Computed values

orthorhombic IrPdCs2O4 [Amm2, no. 38] | r²SCAN | hole mass (along a): 1.1 m_e | hole mass (along b): 45 m_e
cubic MgCu3Te4 [P-43m, no. 215] | r²SCAN | computed band gap with spin-orbit coupling: 0.00 eV